AgZnMn4Se8 (#216) by DFT-r2SCAN → net magnetic moment 1.07 μB per atom
B2 ZrRu by r²SCANh → net magnetic moment 0.00 μB per atom
Rb2Ni2PoO6 (#12) by r²SCAN+U → net magnetic moment 0.00 μB per atom
Mg6LaTi (#123) by LDA+SOC (remark: not the ground state) → net magnetic moment 0.00 μB per atom